First-principles data

rhombohedral Na₂TeI₆ (space group No. 148) by r2SCAN+D3(BJ) -> cell volume V (hexagonal axes, Z = 3) 1040 Å³
tetragonal Mg₁₂AgIn₃ (space group No. 123) by DFT-r2SCAN -> cell volume V (Z = 1) 345.8 Å³
rhombohedral Zn₂NH (space group No. 166) by DFT-PBEsol -> cell volume V (hexagonal axes) 117.8 Å³, number of atoms in the cell 12
Na2HgSiS4 (space group I-42m) by DFT-PBEsol -> cell volume V 384.4 Å³, number of formula units Z 2
rhombohedral potassium magnesium carbonate (space group No. 166) by HSE06+D3 -> cell volume V (hexagonal axes) 387.1 Å³, number of atoms in the cell 33
orthorhombic Ba₂PtI₂ (space group No. 62) by r2SCAN+rVV10 -> cell volume V (Z = 4) 757.6 Å³
LiCdGa2 (space group P2/m) by DFT-PBEsol -> cell volume V (12 atoms) 209.1 Å³
rhombohedral Ge₇Si₆C (space group No. 160) by DFT-r2SCAN -> cell volume V (hexagonal axes) 838.5 Å³, number of atoms in the cell 42, volume per atom 19.96 Å³